Simulation summary

When a-Si$_{44}$H$_{38}$B$_{18}$ (mass density 1.761 g cm⁻³) is calculated with r2SCAN+rVV10 (remark: a learned potential made the glass; the alloy has partly unmixed; this method failed its lab check; its conductivities tend to be low), the κ$_{AF}$(100 K) is 0.286 W m-1 K-1, the κ$_{AF}$(150 K) is 0.360 W m-1 K-1, the κ$_{AF}$(200 K) is 0.404 W m-1 K-1, the κ$_{AF}$(250 K) is 0.431 W m-1 K-1, the κ$_{AF}$(400 K) is 0.471 W m-1 K-1 and the κ$_{AF}$(500 K) is 0.483 W m-1 K-1. We ran DFT (r2SCAN) on Sc$_2$Zr$_8$O$_{19}$ [P$\bar{4}$m2, tetragonal] and found that its E$_{form}$ is -3.69 eV atom⁻¹. When Mg$_2$Co$_3$Sn [R$\bar{3}$m, rhombohedral] is calculated with DFT (r2SCAN), the incompressibility is 104 GPa. We ran hybrid DFT (HSE06) on MoZn$_2$Al [P4/mmm, tetragonal] (under +1.5% shear between [100] and [001]) and found that its D(E) averaged from about 0.2 eV below to about 0.2 eV above E$_F$ is 0.410 states/eV per atom, its average v$_F$ is 4.924 10⁵ m/s, its energy relative to the unstrained structure is 1.037 meV per atom and its τ$_{shear}$ is 1.589 GPa. We ran DFT-PBEsol on Ga7Al [P-6m2] and found that its frequency of the lowest Γ-point optical mode (negative values denote imaginary frequencies) is 35.64 cm-1. We ran r2SCAN + spin-orbit coupling on mobile electrons in Ge$_3$Si$_{13}$ [P1, triclinic] (remark: The undoped crystal's own electrons and holes change the coefficient by 10 μV/K or more up to 10¹⁹ per cm³ at 900 K, and the second set's often at heavier doping and lower temperature too. Those values hang on the gap, and on giving electrons and holes the same relaxation time. r2SCAN usually makes a gap too narrow. HSE06 gives these bands a gap of 1.07 eV) and found that its thermoelectric power at 600 K and a carrier density of 1e+18 cm⁻³ is -588 μV/K, its thermoelectric power at 600 K and a carrier density of 1e+19 cm⁻³ is -395 μV/K, its thermoelectric power at 600 K and a carrier density of 1e+20 cm⁻³ is -206 μV/K and its thermoelectric power at 600 K and a carrier density of 1e+21 cm⁻³ is -71 μV/K. We ran DFT (r2SCAN) on Mg$_2$IrGa [P6$_3$/mmc, hexagonal] and found that its nearest-neighbour Ir–Ga distance is 2.50 Å and its nearest-neighbour Mg–Ir distance is 2.84 Å. We ran HSE06 + spin-orbit coupling on Al0.0625Ga0.9375As/MgS on MgS(110) and found that its valence band lineup (Al$_{0.0625}$Ga$_{0.9375}$As measured from MgS) is 2.71 eV, its calculated E$_g$(Al$_{0.0625}$Ga$_{0.9375}$As) is 1.38 eV and its calculated E$_g$(MgS) is 4.54 eV. We ran r2SCAN+rVV10 on Tl$_2$SnTeO$_6$ [P$\bar{3}$1c, trigonal] and found that its Sn 5p electron count per atom (filled states) is 0.9, its normalized first moment of the occupied Sn 5p projected density of states about the VBM is -4.80 eV, its Te 5s electron count per atom (filled states) is 0.7, its normalized first moment of the occupied Te 5s projected density of states about the VBM is -10.41 eV, its Te 5p electron count per atom (filled states) is 1.3 and its normalized first moment of the occupied Te 5p projected density of states about the VBM is -6.07 eV. When FrMn$_5$Se$_8$ [C2/m, monoclinic] is calculated with DFT (r2SCAN), the Mn 3d electron count per atom (filled states) is 5.3, the occupied Mn 3d band centre relative to E$_F$ is -3.62 eV, the Se 4p electron count per atom (filled states) is 4.8 and the occupied Se 4p band centre relative to E$_F$ is -3.10 eV. We ran hybrid DFT (HSE06) on LiLa3HfTiO9 [P21/c] and found that its calculated E$_g$ (direct) is 5.22 eV and its calculated electronic band gap E$_g$ with SOC included is 5.21 eV. As measured, AgSbS2 (phase not stated) has a band gap of 1.72 eV. We ran hybrid DFT (HSE06) on AgSbS2 [P2/c] and found that its calculated bandgap is 1.23 eV. When V$_2$Ru$_5$As [Pbam, orthorhombic] is calculated with DFT (r2SCAN), the E$_{form}$ is -0.29 eV atom⁻¹. We ran r2SCAN+rVV10 on telluronevskite (Bi$_3$TeSe$_2$) and found that its Bi 6s partial density of states at the Fermi level per eV per Bi atom is 0.002, its Bi 6p partial density of states at the Fermi level per eV per Bi atom is 0.078, its Te 5s partial density of states at the Fermi level per eV per Te atom is 0.001, its Te 5p partial density of states at the Fermi level per eV per Te atom is 0.018 and its Se 4p partial density of states at the Fermi level per eV per Se atom is 0.007. We ran DFT (r2SCAN) on Pd12Cu6Ga [R-3] and found that its E$_{form}$ is -0.16 eV atom⁻¹. We ran r2SCAN + spin-orbit coupling on C10H16O4S2 [P-1] and found that its valence-band spin-splitting energy is 0.00 meV, its VB spin-splitting coefficient α is 0.00 eV Å, its spin-orbit-induced spin splitting in the conduction band is 0.00 meV and its CB spin-splitting coefficient α is 0.00 eV Å. When tetragonal GeO$_2$(101) covered by MgTiO$_3$(0001) is calculated with r2SCAN+rVV10, the shortest nearest-neighbour distance across the interface is 2.03 Å. When NaLi2Ca6N3Se3 [C2/m] is calculated with DFT-PBEsol (remark: doubtful: it relaxed to a cell whose proportions differ from the given one's by over 8%), the calculated bandgap is 0.68 eV. When the SrMg$_2$N$_2$(10$\bar{1}$1)/DyCl$_3$(010) interface is calculated with r2SCAN+rVV10 with HSE06 band edges (remark: 4f levels left out), the valence band lineup (SrMg$_2$N$_2$ measured from DyCl$_3$) is 3.92 eV and the conduction band lineup (SrMg$_2$N$_2$ measured from DyCl$_3$) is 2.08 eV. When BaSr$_3$Si$_2$ [Pmc2$_1$, orthorhombic] (for T = 300 K) is calculated with DFT (r2SCAN), the median mean free path of heat carriers is 16 nm, the median group velocity of heat-carrying phonons is 1.8 km s⁻¹ and the median lifetime of the phonons responsible for heat conduction is 8.4 ps. We ran r2SCAN+rVV10 on hexagonal MoTe$_2$(0001) covered by cubic HfO$_2$(111) and found that its interface separation energy is 0.488 J/m^2, its shortest nearest-neighbour distance across the interface is 3.42 Å and its dipole potential step across the interface is 0.494 eV. When Rb$_2$NaScI$_6$ [Fm$\bar{3}$m, cubic] is calculated with r2SCAN+rVV10, the calculated bandgap is 2.53 eV. We ran DFT (r2SCAN) on V6WRe [P4/mmm] and found that its avg. Bader charge (V) is 0.57 e, its avg. Bader charge (W) is -1.45 e and its avg. Bader charge (Re) is -1.95 e. When WMoO6 [R3m] (+2% uniaxial strain along [0001], other dimensions held) is calculated with AM05, the calculated direct band gap is 1.966 eV.